Computed values

Calculations on ScCrC2 (P63/mmc) with r2SCAN meta-GGA yield an enthalpy of formation of -0.39 eV/atom.